When NaIrF6 (R-3, No. 148) is calculated with DFT-r2SCAN, the net magnetic moment μ is 0.00 Bohr magnetons per atom.